DFT results

orthorhombic OsB2; DFT (r2SCAN); conventional cell volume: 54.90 Å³; number of formula units Z: 2; volume per atom: 9.150 Å³